- MoSSe in Pmma: PBEsol+DMFT largest screened d-shell local moment in the paramagnetic phase 0.000 Bohr magnetons, largest instantaneous d-shell magnetic moment 1.744 Bohr magnetons
- cobalt zinc tin oxide CoZnSn2O6 in R3: PBEsol+DMFT largest screened d-shell local moment in the paramagnetic phase 2.887 Bohr magnetons, largest instantaneous d-shell magnetic moment 2.908 Bohr magnetons
- tungsten titanium silicide WTi2Si6 in C222, with the lattice vectors of WMo2Si6: PBEsol+DMFT largest screened d-shell local moment in the paramagnetic phase 0.069 Bohr magnetons, largest instantaneous d-shell magnetic moment 1.641 Bohr magnetons, ratio of the quasiparticle effective mass to the band mass 1.069
- MnNi6Zn intermetallic in P-6m2, neutral interstitial oxygen, supercell of 24 atoms: PBEsol+DMFT largest screened d-shell local moment in the paramagnetic phase 3.425 Bohr magnetons, largest instantaneous d-shell magnetic moment 3.602 Bohr magnetons
- TiCo in Pm-3m, W substituting for Co, 1 in 16: PBEsol+DMFT largest screened d-shell local moment in the paramagnetic phase 0.499 Bohr magnetons, largest instantaneous d-shell magnetic moment 1.622 Bohr magnetons
- paramelaconite (Cu4O3), uniaxially strained by -0.75% along [100]: PBEsol+DMFT largest screened d-shell local moment in the paramagnetic phase 0.841 Bohr magnetons, largest instantaneous d-shell magnetic moment 0.945 Bohr magnetons
- Ba2FeWO6 double perovskite in Fm-3m, gold substitutional on iron, 1/4 substitution: PBEsol+DMFT largest screened d-shell local moment in the paramagnetic phase 3.836 Bohr magnetons, largest instantaneous d-shell magnetic moment 3.864 Bohr magnetons
- LaMn2GeSi in I4mm, +1.5% (001) biaxial strain: PBEsol+DMFT largest screened d-shell local moment in the paramagnetic phase 2.208 Bohr magnetons, largest instantaneous d-shell magnetic moment 2.796 Bohr magnetons
- TiNi8 intermetallic in I4/mmm: PBEsol+DMFT largest screened d-shell local moment in the paramagnetic phase 0.190 Bohr magnetons, largest instantaneous d-shell magnetic moment 1.610 Bohr magnetons, ratio of the quasiparticle effective mass to the band mass 1.838
- MnCu2Ga intermetallic in P4/mmm: PBEsol+DMFT largest screened d-shell local moment in the paramagnetic phase 2.800 Bohr magnetons, largest instantaneous d-shell magnetic moment 3.116 Bohr magnetons
- TiAuAl intermetallic in F-43m, with the lattice vectors of ZrAuAl: PBEsol+DMFT largest screened d-shell local moment in the paramagnetic phase 0.069 Bohr magnetons, largest instantaneous d-shell magnetic moment 1.655 Bohr magnetons
- Sc5Co4Ga intermetallic in P4/mmm, [100] axis strained by +2.4%, remaining dimensions unchanged: PBEsol+DMFT largest screened d-shell local moment in the paramagnetic phase 0.258 Bohr magnetons, largest instantaneous d-shell magnetic moment 1.437 Bohr magnetons, ratio of the quasiparticle effective mass to the band mass 1.464